Within r2SCAN, NiPt6Zn5 [No. 71] is found to have an energy above hull of 6 meV/atom, a cohesive energy of 4.38 eV/atom, a states at Fermi level of 0.33 per eV per atom, an unenhanced Sommerfeld coefficient of 9.4 mJ/(mol K²), a density of 15.39 g/cm³ and a formation energy with spin-orbit coupling of -0.513 eV/atom.
Within PBEsol+DMFT, NiCo6Ge [No. 187] ((0001) biaxial strain, ε = -0.75%) is found to have an electronic heat capacity coefficient γ of 82.16 mJ/(mol K²).
Sr6Tl2Ga9Al6Ge31 [No. 146] (element: Sr) was studied in a learned potential, harmonic, at constant volume, without any electrons' part, on a structure that the potential relaxed and DFT didn't, where its harmonic heat capacity at 298 K by a learned potential equals 1264 J/(mol K).
Ti2Se [P63/mmc] (-3.6% biaxial strain in the (0001) plane) was studied in PBEsol+DMFT, where its electronic heat capacity coefficient γ equals 4.533 mJ/(mol K²).
Within r²SCAN+rVV10, Sr8Ga2O [No. 12] is found to have an energy above hull of 95 meV/atom, a cohesive energy of 2.87 eV/atom, a states at Fermi level of 0.49 per eV per atom, an unenhanced Sommerfeld coefficient of 12.8 mJ/(mol K²) and a density of 3.32 g/cm³.
Within r2SCAN, BaPt4In [F-43m] is found to have an energy above hull of 95 meV/atom, a cohesive energy of 5.13 eV/atom, a states at Fermi level of 0.30 per eV per atom, an unenhanced Sommerfeld coefficient of 4.26 mJ/(mol K²), a density of 14.47 g/cm³ and a formation energy with spin-orbit coupling of -0.559 eV/atom.
La4PdTe3 [P2/c] was studied in r²SCAN+rVV10, where its energy above hull equals 46 meV/atom, its cohesive energy equals 5.15 eV/atom, its states at Fermi level equals 0.59 per eV per atom, its unenhanced Sommerfeld coefficient equals 11.04 mJ/(mol K²), its density equals 6.66 g/cm³ and its formation energy with spin-orbit coupling equals -1.537 eV/atom.
Within r²SCAN+rVV10, defect chalcopyrite HgGa2Se4 is found to have an isochoric heat capacity (50 K) of 67.2 J/(mol K), an isochoric heat capacity (100 K) of 119.7 J/(mol K), an isochoric heat capacity (200 K) of 156.1 J/(mol K), an isochoric heat capacity (298 K) of 165.9 J/(mol K), an isochoric heat capacity (600 K) of 172.2 J/(mol K) and an isochoric heat capacity (1000 K) of 173.6 J/(mol K).